DFT results

Q: What does r2SCAN shifted to the HSE06 gap with spin–orbit coupling give for monoclinic ordered CaI1.5Cl0.5 (C2/m, monoclinic)?
A: The index of refraction at 589 nm approximately perpendicular to the bc-plane is 1.89, the n (λ = 589 nm, E at 6° to c) is 1.91 and the refractive index nb at 589 nm is 1.91.

Task: estimate the r2SCAN+U+rVV10 shifted to the HSE06 gap result for rhombohedral CsTl2VCl6 (R-3, rhombohedral).
Answer: ordinary refractive index at 589 nm 1.87 and refractive index along the c axis at 589 nm 1.89

Task: estimate the r2SCAN+rVV10 shifted to the HSE06 gap result for rhombohedral RbUBr6 (R-3, rhombohedral).
Answer: ordinary refractive index at 589 nm 2.04 and refractive index along the c axis at 589 nm 2.07

Q: What does r2SCAN+rVV10 shifted to the HSE06 gap give for Ba2PoO (P4/nmm)?
A: The ordinary refractive index at 589 nm is 2.53 and the refractive index along the c axis at 589 nm is 2.40.

Q: What does r2SCAN+U+rVV10 shifted to the HSE06 gap give for orthorhombic CoMn2O6 (Cmce, orthorhombic)?
A: The index of refraction for a-polarized light (589 nm) is 3.03, the refractive index nb at 589 nm is 2.98 and the refractive index along the c axis at 589 nm is 2.34.

Task: estimate the r2SCAN+rVV10 shifted to the HSE06 gap result for monoclinic CsRbGeOSeS (C2/m, monoclinic).
Answer: refractive index nb at 589 nm 1.79, n (λ = 589 nm, E at 52° to c) 1.90 and RI at 589 nm (vibration direction 12° from a) 2.06

Task: estimate the r2SCAN shifted to the HSE06 gap result for triclinic K3BiO4 (P-1, triclinic).
Answer: n (λ = 589 nm, E at 26° to c) 1.81, RI at 589 nm (vibration direction 7° from a) 1.87 and n (λ = 589 nm, E at 39° to b) 1.91

Task: estimate the r2SCAN shifted to the HSE06 gap with spin–orbit coupling result for BiTaO4 (I41/a).
Answer: ordinary refractive index at 589 nm 2.44 and refractive index along the c axis at 589 nm 2.34

Task: estimate the r2SCAN+U shifted to the HSE06 gap result for Ag2CoGaF7 (Imma).
Answer: index of refraction for a-polarized light (589 nm) 1.62, refractive index nb at 589 nm 1.61 and refractive index along the c axis at 589 nm 1.61

Task: estimate the r2SCAN+rVV10 shifted to the HSE06 gap result for monoclinic Tl2ScPuSe4 (P2/m, monoclinic).
Answer: refractive index nb at 589 nm 2.50, n (λ = 589 nm, E at 6° to c) 3.05 and index of refraction at 589 nm approximately perpendicular to the bc-plane 3.18

Q: What does r2SCAN+U shifted to the HSE06 gap give for triclinic LiV4O10 (P1, triclinic)?
A: The n (λ = 589 nm, E at 53° to c) is 2.03, the RI at 589 nm (vibration direction 31° from a) is 2.21 and the n (λ = 589 nm, E at 49° to b) is 2.48.

Q: What does r2SCAN+rVV10 shifted to the HSE06 gap give for orthorhombic K5OBr2Cl (Immm, orthorhombic)?
A: The index of refraction for a-polarized light (589 nm) is 1.60, the refractive index nb at 589 nm is 1.62 and the refractive index along the c axis at 589 nm is 1.61.

Task: estimate the r2SCAN+rVV10 shifted to the HSE06 gap result for monoclinic NaAg2CeCl8 (P2/m, monoclinic).
Answer: refractive index nb at 589 nm 2.03, index of refraction at 589 nm approximately perpendicular to the bc-plane 2.01 and n (λ = 589 nm, E at 3° to c) 2.01

Q: What does r2SCAN+rVV10 shifted to the HSE06 gap give for monoclinic Rb2PaPu2S6 (C2/m, monoclinic)?
A: The index of refraction for a-polarized light (589 nm) is 3.09, the n(589 nm, E ⊥ ab) is 2.03 and the refractive index nb at 589 nm is 2.44.

Q: What does r2SCAN+rVV10 shifted to the HSE06 gap give for rhombohedral ordered Ba0.5Sr0.5Te (R-3m, rhombohedral)?
A: The ordinary refractive index at 589 nm is 2.51 and the refractive index along the c axis at 589 nm is 2.52.

Q: What does r2SCAN+rVV10 shifted to the HSE06 gap give for triclinic C11H10N2O5S (P-1, triclinic)?
A: The n (λ = 589 nm, E at 36° to c) is 1.58, the n (λ = 589 nm, E at 26° to b) is 1.77 and the RI at 589 nm (vibration direction 49° from a) is 1.80.

Task: estimate the r2SCAN shifted to the HSE06 gap result for orthorhombic Cs2AuBrF8 (Immm, orthorhombic).
Answer: index of refraction for a-polarized light (589 nm) 1.47, refractive index nb at 589 nm 1.74 and refractive index along the c axis at 589 nm 1.75

Q: What does r2SCAN shifted to the HSE06 gap give for trigonal KPaTeO6 (P-31c, trigonal)?
A: The ordinary refractive index at 589 nm is 1.88 and the refractive index along the c axis at 589 nm is 1.71.

Task: estimate the r2SCAN+rVV10 shifted to the HSE06 gap result for tetragonal NH4BC4N4 (I41/a, tetragonal).
Answer: ordinary refractive index at 589 nm 1.59 and refractive index along the c axis at 589 nm 1.60

Q: What does r2SCAN shifted to the HSE06 gap give for triclinic Er2Cu(SO4)2(TeO3)2 (P-1, triclinic)?
A: The n (λ = 589 nm, E at 34° to c) is 1.74, the n (λ = 589 nm, E at 55° to b) is 1.81 and the RI at 589 nm (vibration direction 7° from a) is 1.83.

Task: estimate the r2SCAN+U shifted to the HSE06 gap result for SnVO4 (Cmmm).
Answer: index of refraction for a-polarized light (589 nm) 2.38, refractive index nb at 589 nm 2.19 and refractive index along the c axis at 589 nm 2.44

Task: estimate the r2SCAN+rVV10 shifted to the HSE06 gap result for tetragonal Ba5Bi2OSe (P4/mmm, tetragonal).
Answer: ordinary refractive index at 589 nm 3.20 and refractive index along the c axis at 589 nm 3.57

Q: What does r2SCAN shifted to the HSE06 gap give for orthorhombic SrCu2O3 (Cmmm, orthorhombic)?
A: The index of refraction for a-polarized light (589 nm) is 3.19, the refractive index nb at 589 nm is 2.42 and the refractive index along the c axis at 589 nm is 1.86.

Task: estimate the r2SCAN+U shifted to the HSE06 gap result for rhombohedral NaCoF6 (R-3m, rhombohedral).
Answer: ordinary refractive index at 589 nm 2.07 and refractive index along the c axis at 589 nm 2.12